* LaTlS2 (space group No. 166): PET-MAD-S 1.6 (machine-learned potential) cell volume V (hexagonal axes, 12 atoms) 352.3 Å³
* zircon-type ZrSiO4: PBE0 unit cell volume (Z = 4) 261.1 Å³